DFT results

crystal & space group & theory & result \\
\hline
ReMoSTe$_{3}$ & P3m1 & rVV10 & unit cell volume 144.7 Å³; number of formula units Z 1 \\
CoTe$_{5}$ & P2/m & PBEsol & unit-cell volume (Z = 1) 163.9 Å³; volume per atom 27.31 Å³ \\
rock-salt HfC & Fm-3m & PBEsol & unit-cell volume (8 atoms) 97.66 Å³; volume per atom 12.21 Å³ \\
AsF$_{3}$ & Cmcm & HSE06+D3 & unit cell volume 230.3 Å³; number of atoms in the cell 16 \\
GeSc$_{2}$STe$_{3}$ & R3m & r2SCAN+rVV10 & volume of the conventional unit cell (hexagonal axes, Z = 3) 549.1 Å³ \\
In$_{2}$GeBi$_{2}$ & C2/m & r2SCAN & cell volume (20 atoms) 555.2 Å³; volume per atom 27.76 Å³ \\
HfZrTiGeO$_{8}$ & I$\bar{4}$ & LDA & unit-cell volume 245.0 Å³; number of atoms in the cell 24 \\
Co4Rh & I4/m & r2SCAN & unit cell volume 116.4 Å³; number of formula units Z 2 \\
EuPd$_{2}$(SO$_{4}$)$_{4}$ & C2/m & r2SCAN & unit cell volume (Z = 2) 651.8 Å³ \\
C2Si3 & C2/m & PBEsol & volume of the unit cell 241.0 Å³; number of atoms in the cell 20; volume per atom 12.05 Å³ \\
In$_{4}$GaAs$_{4}$Sb & I$\bar{4}$m2 & MACE-MPA-0 (machine-learned potential) & volume of the conventional unit cell 594.8 Å³; number of formula units Z 2; volume per atom 29.74 Å³ \\
FePt & Amm2 & r2SCAN & unit cell volume 168.2 Å³; number of formula units Z 6 \\
AuNi$_{2}$Sn & P4/mmm & r2SCAN & unit-cell volume (Z = 1) 57.79 Å³; volume per atom 14.45 Å³ \\
Mg$_{2}$Ni$_{4}$Ga$_{3}$ & Cmce & r2SCAN & unit-cell volume (36 atoms) 498.2 Å³; volume per atom 13.84 Å³ \\
CaCoNiSi$_{2}$ & I$\bar{4}$m2 & optPBE-vdW & cell volume 153.6 Å³; number of formula units Z 2 \\
Mg$_{3}$BeN$_{2}$O & P4/mmm & TPSS & unit cell volume (Z = 1) 72.65 Å³; volume per atom 10.38 Å³ \\
MgCdSc$_{4}$Se$_{8}$ & F$\bar{4}$3m & PET-OMat-S (machine-learned potential) & unit-cell volume 1443 Å³; number of formula units Z 4; volume per atom 25.77 Å³ \\
Pt$_{5}$Au & Cmmm & BEEF-vdW & volume of the unit cell (Z = 2) 196.1 Å³; volume per atom 16.34 Å³ \\
HfGe & Fm-3m & r2SCAN & unit-cell volume 158.9 Å³; number of atoms in the cell 8; volume per atom 19.87 Å³ \\
Sc$_{2}$Hf$_{2}$C$_{2}$NCl$_{2}$ & P$\bar{3}$m1 & r2SCAN & volume of the unit cell (9 atoms) 138.4 Å³; volume per atom 15.38 Å³ \\
CdIn$_{2}$Zr$_{2}$S$_{8}$ & C222$_{1}$ & r2SCAN+rVV10 & cell volume V (Z = 4) 1223 Å³ \\
Ga$_{2}$Sn$_{2}$S$_{5}$ & Pna2$_{1}$ & rev-vdW-DF2 & volume of the unit cell (36 atoms) 851.0 Å³; volume per atom 23.64 Å³ \\
C$_{7}$H$_{8}$Cl$_{2}$O$_{4}$ & C2 & HSE06+D3 & cell volume V 953.3 Å³; number of formula units Z 4 \\
InGaAlSb3 & P3m1 & PBEsol & unit-cell volume 184.4 Å³; number of formula units Z 1; volume per atom 30.74 Å³ \\
B2PBi & R3m & r2SCAN & unit cell volume (hexagonal axes, 12 atoms) 190.5 Å³ \\
Pb$_{4}$SiC$_{3}$ & P3m1 & rev-vdW-DF2 & cell volume V (Z = 1) 169.2 Å³ \\
YCu$_{2}$ScTe$_{2}$Se$_{2}$ & P3m1 & HSE06 & volume of the unit cell (8 atoms) 200.9 Å³; volume per atom 25.11 Å³ \\
MnS & Cmc2$_{1}$ & PBE & volume of the unit cell (Z = 4) 165.6 Å³ \\
SnPbGe$_{2}$ & P$\bar{4}$m2 & PBEsol & unit cell volume 119.6 Å³; number of atoms in the cell 4; volume per atom 29.91 Å³ \\
LiCa$_{2}$Mg$_{3}$Au$_{6}$ & Cmmm & MACE-MPA-0 (machine-learned potential) & unit-cell volume (24 atoms) 480.5 Å³ \\
NaSe & P6$_{3}$/mmc & PBEsol & cell volume V (8 atoms) 197.2 Å³; volume per atom 24.65 Å³ \\
ordered Pb$_{3}$ZnS$_{1.5}$Se$_{2.5}$ & Pm & r2SCAN & unit cell volume (16 atoms) 439.7 Å³; volume per atom 27.48 Å³ \\